orthorhombic KPd2In3 (Cmcm) / linear response in r2SCAN / λ_ep (r2SCAN, with any SOC correction): 0.42
cubic Zr3Ru4In (Im-3m), spin-orbit: if heavy / linear response in r2SCAN / λ_ep (r2SCAN, with any SOC correction): 0.15